{"formula": "CaRh2O6", "sg": "P-31m", "xc": "HSE", "remark": "doubtful: the result may have an error that comes from the set-up or the analysis", "softest optical mode frequency at q = 0 (negative if unstable) [cm⁻¹]": -2139}
{"formula": "Sn2Ge5C", "sg": "R3m", "xc": "r²SCAN", "softest optical mode frequency at q = 0 (negative if unstable) [cm⁻¹]": 27.48}
{"formula": "Ba3Sb2O8", "sg": "R-3m", "xc": "r²SCAN", "softest optical mode frequency at q = 0 (negative if unstable) [cm⁻¹]": -51.85, "one-third of the trace of the high-frequency dielectric tensor": 3.483, "mean long-wavelength refractive index": 1.866, "birefringence (n_e − n_o)": 0.045}
{"formula": "CaMnTeSO8", "sg": "P3m1", "xc": "PET-OMat-S (machine-learned potential)", "softest optical mode frequency at q = 0 (negative if unstable) [cm⁻¹]": -155.7}
{"formula": "ScLa2Y", "sg": "I-4m2", "xc": "HISS", "softest optical mode frequency at q = 0 (negative if unstable) [cm⁻¹]": -36.10}
{"formula": "Ag5Zn", "sg": "P-6m2", "xc": "GGA-PBEsol", "softest optical mode frequency at q = 0 (negative if unstable) [cm⁻¹]": 39.51, "ρ_ph(300 K) in the ab plane [uOhm cm]": 3.310, "300 K lattice-scattering resistivity along c [uOhm cm]": 3.046, "electron-phonon coupling constant λ": 0.210, "electron mean free path (EMFP) at 300 K [nm]": 31.41}
{"formula": "ZrPtNi4", "sg": "F-43m", "case": "at 5 GPa", "xc": "r²SCAN", "softest optical mode frequency at q = 0 (negative if unstable) [cm⁻¹]": 134.1}
{"formula": "Ca2Co3Cu", "sg": "R-3m", "case": "lattice fixed to that of Ca2Co3Au", "xc": "MACE-MPA-0 (machine-learned potential)", "softest optical mode frequency at q = 0 (negative if unstable) [cm⁻¹]": 55.29}